Simulation summary

formula; space group; method; result
orthorhombic intermetallic La3Au5; Fdd2; r2SCAN; density of states at the Fermi level with spin-orbit coupling 0.65 per eV per atom
InZr2Te4; P2/m; r2SCAN+rVV10; density of states at the Fermi level with spin-orbit coupling 0.41 per eV per atom
tetragonal ordered Hf0.5Zr0.5Al; P4/mmm; r2SCAN; "density of states at the Fermi level with spin-orbit coupling 0.65 per eV per atom; SOC-corrected cohesive energy 5.13 eV per atom"
monoclinic yttrium platinum bismuth antimonide (Y2Pt2BiSb); Pm; r2SCAN; density of states at the Fermi level with spin-orbit coupling 0.003 per eV per atom